r2SCAN+rVV10 predicts that MnH2C6O4S (space group C2/c) has a net moment of 0.00 μB/atom.